[r2SCAN] Cd2Cu3Si (P4_132): magnetic moment per formula unit = 0.00 μB
[r2SCAN] Cu2CdTiS4 (P-42m): magnetic moment per formula unit = 0.00 μB
[PBEsol] Mn3InC (Pm-3m): magnetic moment per formula unit = 4.2 μB
[r2SCAN+rVV10] Tl2S (P63/mmc): magnetic moment per formula unit = 0.00 μB
[r2SCAN] AlTaTi2 (I4/mmm): magnetic moment per formula unit = 0.00 μB
[r2SCAN] Bi7PbNaSi6O24 (P3): magnetic moment per formula unit = 0.00 μB
[optB86b-vdW] Pa3NaO8 (R-3m): magnetic moment per formula unit = 0.00 μB
[HSE06] CrIn2F4 (I4/mmm): magnetic moment per formula unit = 3.77 μB
[r2SCAN+D4] HgBi2Te4 (R-3m): magnetic moment per formula unit = 0.00 μB
[r2SCAN+rVV10] Ti12GeW2O32 (C2): magnetic moment per formula unit = 0.00 μB
[r2SCAN] Ir2CaP2 (P3_221): magnetic moment per formula unit = 0.00 μB
[r2SCAN] TaGaN2 (R3m): magnetic moment per formula unit = 0.00 μB
[r2SCAN+rVV10] Ni4Pt4MnFe (P4mm) (remark: not the ground state): magnetic moment per formula unit = 11.92 μB
[PBEsol] cubic CuZrF6: magnetic moment per formula unit = 1.00 μB
[HSE06] Sn2Mn4Mg4SiGe (Imm2) (remark: another spin order may be lower): magnetic moment per formula unit = 16.74 μB
[r2SCAN] AlZr10Sb6 (P-31m): magnetic moment per formula unit = 0.00 μB
[r2SCAN] Y5AlGe2 (Ama2): magnetic moment per formula unit = 0.00 μB
[r2SCAN] TaCo4Cu (F-43m) (remark: doubtful): magnetic moment per formula unit = 5.67 μB
[r2SCAN] Os2Y (Fd-3m): magnetic moment per formula unit = 0.00 μB
[LDA] MgRuO3 (R3c): magnetic moment per formula unit = 0.00 μB
[HSE06] NbVMo2F12 (I4/mmm) (remark: not the ground state): magnetic moment per formula unit = 8.0 μB
[r2SCAN+U] InCu3O6 (Cmmm): magnetic moment per formula unit = 0.00 μB
[r2SCAN] Tl2AgFeF6 (Fm-3m): magnetic moment per formula unit = 0.00 μB
[r2SCAN+U+rVV10] SnMnZn2O6 (R-3m) (remark: the magnetic order is undecided): magnetic moment per formula unit = 3.38 μB